DFT results

- KLiO (#129): HSE06 unit cell volume (Z = 2) 79.22 Å³, volume per atom 13.20 Å³
- LaScCS (R3m): HSE12s volume of the unit cell (hexagonal axes, Z = 3) 229.0 Å³, volume per atom 19.09 Å³
- CsLi3S2 (P-4m2): HSE06 conventional cell volume 141.3 Å³, number of formula units Z 1
- C₁₂Na₄NiPd (#123): HSE06 cell volume (18 atoms) 276.1 Å³
- awaruite (FeNi₃): MACE-MPA-0 (machine-learned potential) unit cell volume 44.64 Å³, number of atoms in the cell 4
- YVO4 (I41/amd): PET-OMAD-S (machine-learned potential) unit cell volume 315.2 Å³, number of atoms in the cell 24
- IGZO (InGaZnO₄) (#160): PET-OMat-S (machine-learned potential) volume of the unit cell (hexagonal axes, 21 atoms) 255.7 Å³
- N₃Ta₂Zr (#194): r²SCAN cell volume 135.3 Å³, number of formula units Z 2, volume per atom 11.27 Å³